rhombohedral potassium iodate (R3m) by r2SCAN -> unit cell volume (hexagonal axes) 268.1 Å³, number of atoms in the cell 15
VSn3S7Se (P3m1) by rev-vdW-DF2 -> cell volume (Z = 1) 265.8 Å³, volume per atom 22.15 Å³
monoclinic lanthanum silver carbide La4AgC (C2/c) by r2SCAN -> cell volume (Z = 4) 720.2 Å³
Ta3NbCoOs3 (R-3m) by r2SCAN -> conventional cell volume (hexagonal axes, Z = 3) 376.3 Å³